Simulation summary

We ran DFT (r2SCAN) on monoclinic Gd5Ru2 (space group C2/c, no. 15) (remark: metallic, and in good metals electrons carry most of the heat) and found that its ratio of bulk to shear moduli (K/G) is 2.64, its P-wave velocity VP is 3.19 km s⁻¹, its transverse wave speed cT is 1.60 km s⁻¹, its mean sound speed is 1.79 km s⁻¹, its Debye temperature is 179 K and its amorphous limit of the lattice thermal conductivity is 0.40 W/m·K.